Calculated properties

Task: estimate the DFT-r2SCAN result for a neutral missing Ge atom (VGe) in perovskite zinc metagermanate (space group Pnma, orthorhombic) (Ge-rich).
Answer: ΔM_net 0.0 μ_B

Q: What does r2SCAN+U give for a neutral missing Ca atom (Va_Ca) in calcium vanadium oxide (CaV₄O₉) (space group P4/n, tetragonal) (Ca-rich)?
A: The ΔM_net is 0.0 μ_B.

Q: What does r2SCAN+rVV10 give for a neutral missing Ba atom (VBa) in barium bismuth indium sulfide (Ba₂BiInS₅) (space group Cmc2₁, orthorhombic) (Wyckoff position 4a at (0, 0.11, 0), Ba-rich limit)?
A: The ΔM_net is 0.0 μ_B.

Task: estimate the r2SCAN+U result for a neutral missing Mg atom (Va_Mg) in magnesium vanadium oxide (MgVO₃) (space group Cmcm, orthorhombic) (Mg-rich).
Answer: ΔM_net 0.0 μ_B

Q: What does r2SCAN+U give for a neutral missing Co atom (VCo) in cobalt antimonate (CoSb₂O₆) (space group P4₂/mnm, tetragonal) (Co-rich)?
A: The ΔM_net is 3 μ_B.

Task: estimate the DFT-r2SCAN result for a neutral missing C atom (VC) in Y₂SiO₄(CO₃) (space group P-1, triclinic) (C-rich).
Answer: ΔM_net 0.0 μ_B

Q: What does r2SCAN+rVV10 give for a neutral Te vacancy in PbSn3Te4 (space group Pm-3m) (site 1b at 0.5 0.5 0.5, Te-rich)?
A: The ΔM_net is 0.0 μ_B.

Q: What does r2SCAN+U give for a neutral missing Ti atom (VTi) in calcium iron titanium oxide (CaFe₃Ti₄O₁₂) (space group Im-3, cubic) (Ti-rich)?
A: The ΔM_net is 4 μ_B.